We ran r²SCAN+rVV10 on melt-quenched amorphous tantalum titanium oxide (Ta<sub>0.7</sub>Ti<sub>0.3</sub>O<sub>2.35</sub>) (remark: a learned potential made the glass) and found that its dielectric constant (electronic part) is 4.61 and its total static dielectric constant is 22.7.
We ran r²SCAN+rVV10 on melt-quenched amorphous (Zr<sub>0.84</sub>Ti<sub>0.16</sub>)O<sub>2</sub> (remark: a learned potential made the glass) and found that its dielectric constant (electronic part) is 4.84 and its total static dielectric constant is 25.5.
We ran r²SCAN+rVV10 on melt-quenched amorphous Se-As-Te (29 at.% As and 18 at.% Te, balance Se) (remark: a learned potential made the glass) and found that its dielectric constant (electronic part) is 9.86 and its total static dielectric constant is 16.0.
We ran r²SCAN+rVV10 on amorphous Si94Zn6 oxide (remark: a learned potential made the glass; the cells have voids) and found that its dielectric constant (electronic part) is 2.17 and its total static dielectric constant is 3.99.
We ran r²SCAN+rVV10 on amorphous La60Zr40 oxide (remark: a learned potential made the glass) and found that its dielectric constant (electronic part) is 4.41 and its total static dielectric constant is 25.5.
We ran r²SCAN+rVV10 on melt-quenched amorphous boron aluminum magnesium silicon oxide (B<sub>0.56</sub>Al<sub>0.18</sub>Mg<sub>0.18</sub>Si<sub>0.08</sub>O<sub>1.45</sub>) (remark: a learned potential made the glass) and found that its dielectric constant (electronic part) is 2.42 and its total static dielectric constant is 5.73.
When amorphous Hf54Al23Sr23 oxynitride with 50% N is calculated with r²SCAN+rVV10 (remark: a learned potential made the glass), the dielectric constant (electronic part) is 4.76 and the total static dielectric constant is 18.2.